{"compound": "zeta′-Au5Sn", "system": "lead-on-gold substitution (PbAu) (next to 9 Au and 3 Sn), 1 in 20", "method": "SG4", "remark": "doubtful: it includes the strain energy of another functional's geometry", "substitutional energy [eV]": 0.68}
{"compound": "SrPdF4", "space_group": "I4/mcm", "method": "r2SCAN+SOC", "remark": "The undoped crystal's own electrons and holes change the coefficient by 10 μV/K or more up to 10¹⁸ per cm³ at 900 K, and the second set's often at heavier doping and lower temperature too. Those values hang on the gap, and on giving electrons and holes the same relaxation time. r2SCAN usually makes a gap too narrow. HSE06 gives these bands a gap of 3.58 eV; The holes are so heavy that they may hop rather than move in bands, which the calculation assumes", "Seebeck coefficient at zero doping and T = 900 K [μV K⁻¹]": -878}
{"compound": "WMn4Ru", "space_group": "F-43m", "method": "r2SCAN meta-GGA", "maximum spin moment within an atomic sphere [μ_B]": 2.23, "avg. spin splitting (VBM − 1 eV to VBM) [eV]": 0.161, "average spin splitting in the lowest 1 eV of unoccupied states [eV]": 0.15, "total energy of the lowest non-AM ordering minus that of the lowest AM ordering [meV per magnetic atom]": 38}
{"compound": "CsAgH2I4", "space_group": "I422", "method": "DFT-LDA", "ΔHf [eV per atom]": -0.56}
{"compound": "Ca2AlO4", "space_group": "I4/mmm", "method": "DFT-LDA", "density of states within about 0.4 eV of the Fermi energy [states/eV per atom]": 0.737}
{"compound": "Zn2In2Ga", "space_group": "P4/mbm", "method": "r2SCAN meta-GGA", "EFG tensor eigenvalue Vzz for Zn [×10²¹ V/m²]": -1.44, "zinc electric field gradient (EFG) asymmetry parameter": 0.28, "size of the Zn NMR quadrupolar coupling CQ [MHz]": 4.23, "Zn NQR frequency ν_NQR (highest line) [MHz]": 1.25, "EFG tensor eigenvalue Vzz for In [×10²¹ V/m²]": 6.12, "indium electric field gradient (EFG) asymmetry parameter": 0.68}
{"compound": "Nb2Co", "space_group": "I4/mcm", "system": "(110) surface, no spin", "method": "r2SCAN meta-GGA", "E_surf [J/m2]": 2.69}
{"compound": "TaFeRu2", "space_group": "Fm-3m", "method": "r2SCAN meta-GGA", "real part of the dielectric function at 633 nm": 4.4, "imaginary part of the dielectric constant at a wavelength of 633 nm": 26}
{"compound": "Ba8SrPd4", "space_group": "C2/m", "method": "r2SCAN meta-GGA", "saturation magnetic polarisation Js [T]": 0.010, "spin polarization P at the Fermi energy [%]": -13}
{"compound": "tetragonal CdSiAs2(110)/cubic AlAs(110) stack", "method": "r2SCAN+rVV10", "interfacial separation energy per unit area [J/m2]": 1.63, "shortest cross-interface distance d_min [angstrom]": 2.40, "potential energy step across the interfacial dipole layer [eV]": -0.06}
{"compound": "Fm-3m Ir(111) on R-3m Sr3V2O8(0001)", "method": "r2SCAN+rVV10", "shortest film–substrate distance [angstrom]": 2.21, "dipole potential step across the interface [eV]": 3.77}
{"compound": "MgAl2O4 spinel", "space_group": "Fd-3m", "system": "-1.5% uniaxial strain along [111]", "method": "r2SCAN meta-GGA", "reflectivity at 589 nm [%]": 6.509, "n(589 nm)": 1.685, "optical constant k at λ = 589 nm": 0.000, "n(193 nm)": 1.982, "optical constant k at λ = 193 nm": 0.085, "measured": "unstrained MgAl2O4 (cubic spinel, Fd-3m): refractive index 1.72 (ceramic)"}